Rh2NbIn (Fm-3m)
functional: r²SCAN
unscreened free-electron (Drude) plasma energy: 3.44 eV
lowest plasmon frequency: 14.40 eV
solar-weighted absorptance of an optically thick sample: 48 %
light transmittance τv of a 10 nm layer: 23 %
average interband ε₂ between 800 and 2500 nm: 30